Calculated properties

MACE-MPA-0 (machine-learned potential) run on TiPdIn in P63/mmc finished: volume of the unit cell (6 atoms) = 105.1 Å³, volume per atom = 17.52 Å³